1. orthorhombic CrPdO<sub>4</sub> [Cmmm, no. 65]: r2SCAN mean on site force constant (Pd) 586 N/m, mean on site force constant (Cr) 309 N/m, mean on site force constant (O) 250 N/m